Calculated properties

intermetallic Y2CuGa3 (Fmmm) by r²SCAN -> electrons per atom (filled shells, Ga 4p) 2.4, band centre from the Fermi level (filled shells, Ga 4p) -2.58 eV
Ba5Ti4TaO15 (Cmmm) by r2SCAN+U -> electrons per atom (filled shells, O 2p) 5.0, band centre from the Fermi level (filled shells, O 2p) -4.83 eV
K6P6O18·3H2O (P21/m) by r²SCAN -> electrons per atom (filled shells, K 3p) 6.0, band centre from the valence band top (filled shells, K 3p) -10.69 eV, electrons per atom (filled shells, H 1s) 0.4, band centre from the valence band top (filled shells, H 1s) -6.38 eV, electrons per atom (filled shells, P 3p) 1.2, band centre from the valence band top (filled shells, P 3p) -5.38 eV
HgCd2Te3 (Cc) by r2SCAN+rVV10 -> electrons per atom (filled shells, Te 5p) 5.0, band centre from the valence band top (filled shells, Te 5p) -2.14 eV
BiAlTeCl4 (I-4) by r2SCAN+rVV10 -> electrons per atom (filled shells, Te 5p) 4.1, band centre from the valence band top (filled shells, Te 5p) -1.23 eV, electrons per atom (filled shells, Cl 3p) 5.5, band centre from the valence band top (filled shells, Cl 3p) -2.44 eV
LiCoS4 (lithium cobalt sulfide) (P21/c) by r²SCAN -> electrons per atom (filled shells, Co 3d) 7.7, band centre from the valence band top (filled shells, Co 3d) -2.19 eV, electrons per atom (filled shells, S 3p) 4.4, band centre from the valence band top (filled shells, S 3p) -4.09 eV
intermetallic La2Pt2Bi (P4/mbm) by r2SCAN+rVV10 -> electrons per atom (filled shells, La 5d) 2.1, band centre from the Fermi level (filled shells, La 5d) -2.93 eV, electrons per atom (filled shells, La 4f) 0.2, band centre from the Fermi level (filled shells, La 4f) -2.20 eV, electrons per atom (filled shells, Pt 5d) 9.0, band centre from the Fermi level (filled shells, Pt 5d) -3.20 eV
Cs3SbAt (C2/m) by r2SCAN+rVV10 -> electrons per atom (filled shells, At 6p) 5.7, band centre from the valence band top (filled shells, At 6p) -3.73 eV
Sc2NiGa5 (I4/mmm) by r²SCAN -> electrons per atom (filled shells, Sc 3d) 2.1, band centre from the Fermi level (filled shells, Sc 3d) -2.16 eV, electrons per atom (filled shells, Ni 3d) 8.8, band centre from the Fermi level (filled shells, Ni 3d) -1.67 eV, electrons per atom (filled shells, Ga 4s) 1.1, band centre from the Fermi level (filled shells, Ga 4s) -6.51 eV
Ba3Ti2S7 (barium titanium sulfide) (Cmmm) by r2SCAN+rVV10 -> electrons per atom (filled shells, Ba 5p) 6.0, band centre from the valence band top (filled shells, Ba 5p) -12.48 eV, electrons per atom (filled shells, Ti 3d) 2.7, electrons per atom (filled shells, S 3p) 5.0, band centre from the valence band top (filled shells, S 3p) -2.27 eV
Rb6UMo4O18 (rubidium uranium molybdenum oxide) (C2/c) by r²SCAN -> electrons per atom (filled shells, Mo 4d) 3.5, band centre from the valence band top (filled shells, Mo 4d) -3.22 eV, electrons per atom (filled shells, O 2p) 4.8, band centre from the valence band top (filled shells, O 2p) -1.62 eV
Zr3Ir4 (R-3) by r²SCAN -> electrons per atom (filled shells, Zr 4d) 3.0, band centre from the Fermi level (filled shells, Zr 4d) -3.21 eV, electrons per atom (filled shells, Ir 5d) 8.0, band centre from the Fermi level (filled shells, Ir 5d) -3.02 eV
Ag2SnCl4 (silver tin chloride) (I41/amd) by r2SCAN+rVV10 -> electrons per atom (filled shells, Ag 4d) 9.9, band centre from the valence band top (filled shells, Ag 4d) -1.99 eV, electrons per atom (filled shells, Sn 5s) 2.0, band centre from the valence band top (filled shells, Sn 5s) -4.85 eV, electrons per atom (filled shells, Sn 5p) 1.3, electrons per atom (filled shells, Cl 3p) 5.5
Bi4O7 (bismuth oxide) (P-1) by r²SCAN -> electrons per atom (filled shells, Bi 6s) 1.6, band centre from the valence band top (filled shells, Bi 6s) -8.42 eV, electrons per atom (filled shells, Bi 6p) 1.3, band centre from the valence band top (filled shells, Bi 6p) -3.80 eV, electrons per atom (filled shells, O 2p) 5.0, band centre from the valence band top (filled shells, O 2p) -2.54 eV
RbLi7Ge8 (rubidium lithium germanide) (P63mc) by r²SCAN -> electrons per atom (filled shells, Rb 4p) 6.0, band centre from the valence band top (filled shells, Rb 4p) -12.42 eV, electrons per atom (filled shells, Ge 4s) 1.5, band centre from the valence band top (filled shells, Ge 4s) -7.84 eV, electrons per atom (filled shells, Ge 4p) 3.1, band centre from the valence band top (filled shells, Ge 4p) -2.54 eV
intermetallic SrYPd2Ga2 (P-3m1) by r²SCAN -> electrons per atom (filled shells, Y 4d) 2.0, band centre from the Fermi level (filled shells, Y 4d) -2.63 eV, electrons per atom (filled shells, Pd 4d) 9.3, band centre from the Fermi level (filled shells, Pd 4d) -3.25 eV, electrons per atom (filled shells, Ga 4s) 1.3, band centre from the Fermi level (filled shells, Ga 4s) -6.33 eV